Computed values

According to DFT-r2SCAN, cubic Ra2LuPaO6 (space group No. 225) has an energy above hull of 0.0 meV/atom, a cohesive energy of 6.65 eV/atom, a density of 9.33 g/cm³ and a formation energy with spin-orbit coupling of -3.595 eV/atom.
At the r2SCAN+rVV10 level, K4Pu3SbTe8 (space group R-3m) shows an energy above hull of 0.0 meV/atom, a cohesive energy of 3.60 eV/atom, a density of 5.82 g/cm³ and a formation energy with spin-orbit coupling of -1.225 eV/atom.
At the r2SCAN+rVV10 level, triclinic C15H12F2O2 (space group No. 2) shows an energy above hull of 246 meV/atom, a cohesive energy of 5.13 eV/atom and a density of 1.47 g/cm³.
According to r2SCAN+U, NiSnO3 (space group R-3) has an energy above hull of 52 meV/atom, a density of 6.71 g/cm³ and a formation energy with spin-orbit coupling of -1.617 eV/atom.
According to r2SCAN+rVV10, monoclinic CsTl2SeF (space group No. 11) has an energy above hull of 55 meV/atom, a cohesive energy of 3.18 eV/atom, a density of 6.86 g/cm³ and a formation energy with spin-orbit coupling of -1.327 eV/atom.
At the DFT-r2SCAN level, orthorhombic silver copper sulfide (space group No. 63) shows an energy above hull of 17 meV/atom, a cohesive energy of 3.42 eV/atom and a density of 6.14 g/cm³. In the lab, AgCuS (Cmcm) shows a density of 6.26 g/cm³ (stromeyerite, from X-ray cell).
According to r2SCAN+U, monoclinic Mn2NbV3O12 (space group No. 12) has an energy above hull of 17 meV/atom and a density of 4.32 g/cm³.
At the r2SCAN+U level, tetragonal CoGaAlO4 (space group No. 91) shows an energy above hull of 4 meV/atom and a density of 5.23 g/cm³.